DFT results

We ran HSE on a Mg substitutional on In paired with an O monovacancy in c-indium oxide (remark: shallow levels aren't counted) and found that its max. stable charge state is 2 e and its lower limit of the stable charge-state range is 1 e.
When Ge on C's site next to S on C's site in C (Fd-3m) is calculated with HSE (remark: shallow levels aren't counted), the max. stable charge state is 2 e and the lower limit of the stable charge-state range is -1 e.
When a Li substitutional on Zn paired with a Sn substitutional on Ga in IGZO (InGaZnO4) (P2/m) (ordered arrangement of the alloy atoms) is calculated with HSE (remark: shallow levels aren't counted), the max. stable charge state is 2 e and the lower limit of the stable charge-state range is 0 e.
We ran HSE on an Al substitutional on Zr paired with a F substitutional on O in baddeleyite (zirconia) (remark: shallow levels aren't counted) and found that its max. stable charge state is 1 e and its lower limit of the stable charge-state range is 0 e.
We ran HSE on a C substitutional on O paired with an O monovacancy in β-gallium oxide (remark: C_O–v_O(+6) may not be converged; the host may rearrange around C_O–v_O(+6); shallow levels aren't counted) and found that its max. stable charge state is 6 e.
When an aluminum–nitrogen divacancy in aluminum nitride (AlN) is calculated with HSE (remark: shallow levels aren't counted), the max. stable charge state is 3 e and the lower limit of the stable charge-state range is -2 e.
When a substitutional C atom paired with a Na interstitial defect in silicon (Si) is calculated with HSE (remark: shallow levels aren't counted), the max. stable charge state is 1 e.
We ran HSE on a Sc substitutional on Ga paired with a Ga monovacancy in gallium nitride (GaN) (remark: Sc_Ga–v_Ga can rearrange into a lower defect; shallow levels aren't counted) and found that its max. stable charge state is 1 e and its lower limit of the stable charge-state range is -3 e.
When a F substitutional on O paired with a La substitutional on Hf in ordered Hf0.5Zr0.5O2 (Pc) (ordered arrangement of the alloy atoms) is calculated with HSE (remark: the host may rearrange around F_O–La_Hf(+2); shallow levels aren't counted), the max. stable charge state is 2 e.
We ran HSE on a Zn substitutional on Al paired with a Cu interstitial defect in sapphire (alumina) (remark: Zn_Al–Cu_i(+2) can rearrange into a lower defect; Zn_Al–Cu_i can rearrange into a lower defect; shallow levels aren't counted) and found that its max. stable charge state is 2 e.
When Ag on Zn's site next to a vacancy of Zn in zinc-blende ZnS (F-43m) is calculated with HSE (remark: Ag_Zn–v_Zn(+1) can rearrange into a lower defect; the host may rearrange around Ag_Zn–v_Zn(+1); Ag_Zn–v_Zn can rearrange into a lower defect; shallow levels aren't counted), the max. stable charge state is 1 e.
When Ag on Cd's site in zinc-blende CdTe (F-43m) is calculated with HSE (remark: shallow levels aren't counted), the max. stable charge state is 0 e and the lower limit of the stable charge-state range is -1 e.
When a P monovacancy in gallium phosphide (GaP) is calculated with HSE (remark: v_P can rearrange into a lower defect; shallow levels aren't counted), the max. stable charge state is 3 e.
We ran HSE on an Al substitutional on Mg paired with a F substitutional on O in magnesium oxide (MgO) (remark: shallow levels aren't counted) and found that its max. stable charge state is 2 e and its lower limit of the stable charge-state range is 0 e.
When a Zn substitutional on In paired with an In monovacancy in indium phosphide (InP) is calculated with HSE (remark: Zn_In–v_In(0) can rearrange into a lower defect; the host may rearrange around Zn_In–v_In(0); Zn_In–v_In can rearrange into a lower defect; shallow levels aren't counted), the max. stable charge state is 0 e.
When an As-on-Ga antisite defect paired with a H interstitial defect in gallium arsenide (GaAs) is calculated with HSE (remark: shallow levels aren't counted), the max. stable charge state is 1 e and the lower limit of the stable charge-state range is -1 e.
When an Ag substitutional on Zn paired with a S substitutional on O in zinc oxide (ZnO) is calculated with HSE (remark: Ag_Zn–S_O(+5) can rearrange into a lower defect; Ag_Zn–S_O(+5) has rearranged away from the named sites; the host may rearrange around Ag_Zn–S_O(+5); Ag_Zn–S_O(+5) may not be converged; shallow levels aren't counted), the max. stable charge state is 5 e.
We ran HSE on a La substitutional on Hf paired with a Sr substitutional on Hf in m-hafnium oxide (remark: the host may rearrange around La_Hf–Sr_Hf(0); shallow levels aren't counted) and found that its max. stable charge state is 0 e.